Calculated properties

At the DFT-r2SCAN level, SnGe3 (P-4m2) shows an electrons per atom (filled shells, Sn 5s) of 1.3, a band centre from the Fermi level (filled shells, Sn 5s) of -8.02 eV, an electrons per atom (filled shells, Sn 5p) of 2.5, a band centre from the Fermi level (filled shells, Sn 5p) of -3.54 eV, an electrons per atom (filled shells, Ge 4s) of 1.3 and a band centre from the Fermi level (filled shells, Ge 4s) of -9.23 eV.
According to r2SCAN+U shifted to the HSE06 gap, Sr3CoNb2O9 (C2/m) has an onset of direct absorption at 1 per μm of 3.41 eV, a calculated onset above band gap of 0.40 eV, an onset of direct absorption at 10 per μm of 3.82 eV, a direct absorption at 589 nm of 0.00 per μm and an efficiency of an ideal solar cell 0.5 μm thick by direct absorption of 1.6 %.
According to RS-DDH, monoclinic Li2HgSiS3Se (Cm) has a calculated band gap of 2.9 eV.
According to PET-MAD-S 1.6 (machine-learned potential), MgAg2SnSe4 (I-4) has a lowest optical phonon at the zone centre (negative if imaginary) of 20.08 cm⁻¹, a mean lattice thermal conductivity at 300 K of 0.526 W/(m K), a lattice thermal conductivity across the c axis at 300 K of 0.535 W/(m K), a lattice thermal conductivity along the c axis at 300 K of 0.509 W/(m K) and a mean lattice thermal conductivity at 300 K with a single isotope of each element of 0.529 W/(m K).
At the PBEsol with spin–orbit coupling level, hexagonal BaSn3 (P63/mmc) shows a plasma energy of 4.8 eV, a root mean square Fermi speed of 0.83 ×10⁶ m/s, a states of both spins at Fermi level of 0.39 per eV per atom, an electron phonon coupling lambda of 0.58, a transport electron phonon coupling of 0.68 and a phonon energy below which half of the transport coupling lies of 8.3 meV.
At the PET-OMat-S (machine-learned potential) level, B19 TiPt (Pmma) (+1.12% shear strain between [100] and [010]) shows a lowest optical phonon at the zone centre (negative if imaginary) of 66.30 cm⁻¹.
At the DFT-r2SCAN level, ScInSn (Cmcm) shows a resistivity times mean free path along worst axis of 19.6 ×10⁻¹⁶ Ω m².
According to DFT-r2SCAN, triclinic Bi4MgO8 (P1) has a calculated least direct gap with spin-orbit coupling of 1.52 eV.
At the DFT-HSE06 level, Cd2GeSiAs4 (I-4) (at 1.5 GPa) shows a lowest optical phonon at the zone centre (negative if imaginary) of 48.41 cm⁻¹.
At the r2SCAN+rVV10 level, hexagonal PuHBr2 (P63/mmc) shows a magnetic moment of 0.0 μB/atom.
At the WC level, cubic ZrSi (Pm-3m) shows a density of states within about 0.2 eV of the Fermi level of 1.429 states/eV per atom and a mean Fermi velocity of 3.145 10⁵ m/s.
According to optB88-vdW, cubic BaTiO3 (Pm-3m) has an elastic constant C33 of 301 GPa, an elastic constant C44 of 125 GPa and an elastic constant C66 of 125 GPa. In experiments on it, the C44 is 119 GPa (cubic).
At the r2SCAN, quasi-harmonic to first order level, cubic Fe3AlH (Pm-3m) shows a mean linear thermal expansion at 300 K by r2SCAN of 10.27 10⁻⁶/K, a mean linear thermal expansion from 300 to 1000 K by r2SCAN of 12.1 10⁻⁶/K, a mean Grüneisen parameter at 300 K by r2SCAN of 1.42 and a thermal pressure coefficient at 300 K by r2SCAN of 4.48 MPa/K.
At the DFT-r2SCAN level, triclinic NaErP2S6 (P-1) shows an electrons per atom (filled shells, Er 5d) of 1.7, an electrons per atom (filled shells, P 3p) of 2.9, an electrons per atom (filled shells, S 3p) of 4.6 and a band centre from the valence band top (filled shells, S 3p) of -2.24 eV.
According to DFT-r2SCAN, Rh5Sb (Cmmm) has a reflectance (450 nm) of 64 %, a reflectance (550 nm) of 66 %, a reflectance (633 nm) of 69 % and a reflectance (650 nm) of 70 %.
According to DFT-r2SCAN, rhombohedral In2(CN2)3 (R-3c) (at 300 K) has an isochoric heat capacity of 1.91 MJ/(m³ K).
At the DFT (LDA) level, rhombohedral Sn2GeSi2 (R-3m) shows a lowest optical phonon at the zone centre (negative if imaginary) of 34.52 cm⁻¹.
According to DFT-r2SCAN, cubic NiAl (P213) has a wavelength (dip in reflectance) of 620 nm and a reflectance (dip in reflectance) of 41 %.
At the DFT-r2SCAN level, MnSi3P3 (P21) shows a mean Bader charge (Mn) of 0.51 e, a mean Bader charge (Si) of 1.27 e and a mean Bader charge (P) of -1.44 e.
At the r2SCAN+rVV10 level, WC(10-10) (P-6m2) on top of TeO2(101) (P41212) (remark: this method failed a lab check: work of separation) shows a work of separation of 0.55 J/m².
At the DFT-r2SCAN level, rhombohedral Ba3AgSbO6 (R-3c) shows an electron Frohlich coupling of 2.00, an electron polaron binding of 100 meV, an electron polaron mass of 0.58 m_e, a hole Frohlich coupling of 5.87 and a mean longitudinal polar phonon of 49 meV.
According to r2SCAN+rVV10 with HSE06 band edges, the HgCdTe2(001) (P-4m2) [zincblende (100)]/Al2O3(100) (C2/m) interface has a valence offset (film less substrate) of 3.22 eV and a conduction offset (film less substrate) of -2.98 eV.
At the PBEsol+DMFT level, YFe2C6 (P-31m) shows a mass enhancement of the quasiparticles of 1.558.
According to DFT-HSE06, RbTlInCl3 (C2/m) has a calculated band gap of 2.0 eV.
According to r2SCAN+U, monoclinic CsCrP2O7 (P21/c) has a gap slope with pressure of 46.1 meV/GPa, a calculated gap slope with log volume of -3.14 eV, a calculated least direct gap slope with log volume of -3.17 eV, a log moment slope with log volume of 0.03 and a hydrostatic bulk modulus of 68.0 GPa.
According to r2SCAN+U, rutile CoF2 has a field gradient Vzz (Co) of -9.80 ×10²¹ V/m², a field gradient's asymmetry (Co) of 0.03, a quadrupole coupling size (Co) of 99.5 MHz, a highest NQR line (Co) of 21.3 MHz, a field gradient Vzz (F) of -7.05 ×10²¹ V/m² and a field gradient's asymmetry (F) of 0.49.
At the DFT-PBEsol level, rhombohedral CaAl2P2 (R-3m) shows a formation energy of -0.7 eV/atom.
According to r2SCAN+rVV10, hexagonal BaAuP (P63/mmc) has an interband ε2 (3 eV) of 8.7 and an interband ε2 (5 eV) of 7.4.
At the DFT-r2SCAN level, rhombohedral Mg2Pd3Sb2 (R3m) shows a mean interband ε2 from 800 to 2500 nm of 17.
At the DFT-PBEsol level, cubic Lu2SbTe (Fd-3m) shows a volume of 27 Å³/atom.
At the DFT-r2SCAN level, orthorhombic Ca2Hg (Pnma) shows an absorption of a small sphere in water (400 to 700 nm) of 48 μm²/μm³ and an absorption of a small sphere in water (700 to 1350 nm) of 6.0 μm²/μm³.
According to r2SCAN with HSE06 band edges, a Li dopant on a Zn site (Li_Zn) in Zn2SiO4-III (in the growth that favours it most) (remark: further charges may be stable) has a formation energy with Fermi level in mid gap of 0.94 eV.